r2SCAN gives triclinic AuZnF5 [P-1] a mean atoms-in-molecules (AIM) charge on Zn of 1.57 e, a mean atoms-in-molecules (AIM) charge on Au of 1.57 e and a mean atoms-in-molecules (AIM) charge on F of -0.63 e. r2SCAN+U gives tetragonal PuCeNaCl6 [P4_2nm] a mean atoms-in-molecules (AIM) charge on Na of 0.89 e, a mean atoms-in-molecules (AIM) charge on Ce of 2.03 e, a mean atoms-in-molecules (AIM) charge on Pu of 1.73 e and a mean atoms-in-molecules (AIM) charge on Cl of -0.77 e.